Simulation summary

I1 N1 Th1 (P4/nmm)
functional: r2SCAN+rVV10
conventional cell volume: 156.4 Å³
number of formula units Z: 2

Au1 Br6 Cu1 (P-3)
functional: PET-OMAD-S (machine-learned potential)
conventional cell volume: 626.5 Å³
number of formula units Z: 3

Mo3 Ta5 (Pmm2)
functional: PET-OMat-S (machine-learned potential)
conventional cell volume: 137.9 Å³
number of formula units Z: 1

Ag1 Ga2 Sc2 (C2/m)
functional: r²SCAN
conventional cell volume (Z = 4): 383.6 Å³
volume per atom: 19.18 Å³

Hf2 O8 Si1 Sn1 (P-1)
functional: PET-OMat-S+D3(BJ) (machine-learned potential)
conventional cell volume (12 atoms): 134.6 Å³
volume per atom: 11.21 Å³

WPtAu (P4/nmm)
functional: PBEsol
conventional cell volume (6 atoms): 95.26 Å³

Cd1 Pb1 S1 Se1 (C2/m)
functional: vdW-DF2
conventional cell volume: 447.1 Å³
number of formula units Z: 4

Bi4 I2 Ru1 (I4/m)
functional: r2SCAN+rVV10
conventional cell volume: 959.3 Å³
number of formula units Z: 4

Rh1 Sc1 (P4/mmm)
functional: PBEsol
conventional cell volume: 32.34 Å³
number of formula units Z: 1

MoWCo6 (Cmmm)
functional: EAM (force field)
conventional cell volume (16 atoms): 196.2 Å³

Cu3 Ta1 Ti4 (P4/mmm)
functional: r²SCAN
conventional cell volume (Z = 1): 120.5 Å³
volume per atom: 15.07 Å³

C2 S1 Sb1 V4 (P-6m2)
functional: r²SCAN
conventional cell volume (Z = 1): 99.44 Å³

In5P3Sb2 (I-4m2)
functional: PBEsol
conventional cell volume (20 atoms): 577.2 Å³

GdHO2 (P21/m)
functional: MACE-MPA-0 (machine-learned potential)
conventional cell volume: 95.35 Å³
number of formula units Z: 2
volume per atom: 11.92 Å³

Be1 S3 Se1 Zn3 (Cm)
functional: PET-OMAD-S+D3(BJ) (machine-learned potential)
conventional cell volume: 289.5 Å³
number of formula units Z: 2

MgSc2O (R3m)
functional: r2SCAN+rVV10
conventional cell volume (hexagonal axes): 207.0 Å³
number of atoms in the cell: 12

YNi4B (P6/mmm)
functional: r²SCAN
conventional cell volume: 146.0 Å³
number of formula units Z: 2

Mg1 Nb1 Sb1 (P4/nmm)
functional: MS-B86bl
conventional cell volume: 129.1 Å³
number of atoms in the cell: 6

InAgTe2 (P-421m)
functional: r²SCAN
conventional cell volume: 232.5 Å³
number of formula units Z: 2

In3 Ti1 Zr4 (I4/mmm)
functional: PBEsol
conventional cell volume (Z = 2): 332.5 Å³
volume per atom: 20.78 Å³

CuMn2InTe4 (I-42m)
functional: r²SCAN
conventional cell volume (16 atoms): 492.3 Å³
volume per atom: 30.77 Å³

Hf1 O6 Sn1 Sr2 (I4/m)
functional: MACE-MPA-0+D3(BJ) (machine-learned potential)
conventional cell volume: 270.3 Å³
number of formula units Z: 2

Ga2 Mg2 Te5 (P-3m1)
functional: r2SCAN+rVV10
conventional cell volume: 266.9 Å³
number of formula units Z: 1
volume per atom: 29.66 Å³

Cd1 K1 Li1 S2 (C2/m)
functional: HSE06
conventional cell volume (20 atoms): 499.2 Å³